First-principles data

rocksalt HoTe by r2SCAN+rVV10 => unit cell volume (Z = 4) 226.0 Å³
monoclinic Ac2Ti3Si2O13 [Cm, monoclinic] by DFT (r2SCAN) => unit cell volume (Z = 2) 506.4 Å³
orthorhombic Sr2Pt2Al [Immm, orthorhombic] by rev-vdW-DF2 => unit cell volume (Z = 2) 239.1 Å³
Ti3IrO [Cmcm] by DFT (r2SCAN) => unit cell volume (20 atoms) 268.5 Å³, volume per atom 13.43 Å³
cubic Mn6FeInO2 [Fm-3m, cubic] by PET-OMat-S (machine-learned potential) => unit cell volume 663.5 Å³, number of atoms in the cell 40
rhombohedral BiAl(BO3)2 [R-3, rhombohedral] by DFT (r2SCAN) => unit cell volume (hexagonal axes) 305.7 Å³, number of formula units Z 3
rhombohedral Sb4Te2S [R-3m, rhombohedral] by hybrid DFT (HSE06) => unit cell volume (hexagonal axes) 659.0 Å³, number of formula units Z 3
monoclinic CdZn2TeSe2 [Cm, monoclinic] by DFT (r2SCAN) => unit cell volume (Z = 2) 318.4 Å³, volume per atom 26.53 Å³
monoclinic Cd6Se2Te3S [C2, monoclinic] by DFT-PBEsol => unit cell volume (24 atoms) 585.6 Å³
TiIn [Imma] by DFT-PBEsol => unit cell volume 150.4 Å³, number of atoms in the cell 8, volume per atom 18.80 Å³
trigonal Se by PBE+D3(BJ) => unit cell volume (3 atoms) 73.26 Å³
tetragonal ordered InSb0.5P0.5 [I-42d, tetragonal] by r2SCAN+rVV10 => unit cell volume 475.7 Å³, number of atoms in the cell 16
tetragonal Rb2Mn2InCl7 [I4/mmm, tetragonal] by r2SCAN+U+rVV10 => unit cell volume (Z = 2) 649.4 Å³
orthorhombic ordered GaP0.5As0.25Sb0.25 [Pmm2, orthorhombic] by DFT-PBEsol => unit cell volume 181.1 Å³, number of atoms in the cell 8
As2Te2S [R-3m] by r2SCAN+rVV10 => unit cell volume (hexagonal axes) 384.4 Å³, number of formula units Z 3
MgNb2O6 [Pbcn] by DFT (r2SCAN) => unit cell volume 408.6 Å³, number of formula units Z 4
Zr2Ge3 [I-4m2] by DFT (r2SCAN) => unit cell volume 369.8 Å³, number of atoms in the cell 20, volume per atom 18.49 Å³
cubic PrB12 [Fm-3m, cubic] by DFT-PBE => unit cell volume (Z = 4) 438.4 Å³
tetragonal Cd2SeTe [P4/nmm, tetragonal] by WC => unit cell volume 197.6 Å³, number of formula units Z 2
NaLiTiO3 [C2/m] by DFT (r2SCAN) => unit cell volume (Z = 4) 237.8 Å³, volume per atom 9.910 Å³
orthorhombic ZrV2C [Cmcm, orthorhombic] by DFT (r2SCAN) => unit cell volume 205.7 Å³, number of formula units Z 4
B2 RuAl [Pm-3m] by LAK => unit cell volume 27.08 Å³, number of formula units Z 1
tetragonal VTa2Si2 [P4/mbm, tetragonal] by DFT-PBEsol => unit cell volume (10 atoms) 146.7 Å³, volume per atom 14.67 Å³
CsKNa2Te2 [P-3m1] by PET-OMAD-S (machine-learned potential) => unit cell volume (6 atoms) 217.5 Å³
CaDyScSe4 [Pnma] by DFT (r2SCAN) => unit cell volume (Z = 4) 710.4 Å³
trigonal Mg2Ga2S5 [P-3m1, trigonal] by vdW-DF3-opt2 => unit cell volume 181.0 Å³, number of formula units Z 1
SrAsH [P21/m] by DFT (r2SCAN) => unit cell volume 134.3 Å³, number of formula units Z 2
triclinic ordered RbSbTe0.5Se1.5 [P1, triclinic] by DFT-PBEsol => unit cell volume (8 atoms) 299.2 Å³, volume per atom 37.40 Å³
orthorhombic VTi2NbO8 [Cmm2, orthorhombic] by DFT (r2SCAN) => unit cell volume 257.4 Å³, number of atoms in the cell 24, volume per atom 10.72 Å³
cubic Al4P3N [P-43m, cubic] by PET-OMat-S (machine-learned potential) => unit cell volume (Z = 1) 141.9 Å³
cubic ZrV4W [F-43m, cubic] by HSE03 => unit cell volume 359.7 Å³, number of formula units Z 4
tetragonal Ca2MgCu4Ga3 [P-4m2, tetragonal] by PET-OMat-S (machine-learned potential) => unit cell volume 185.8 Å³, number of formula units Z 1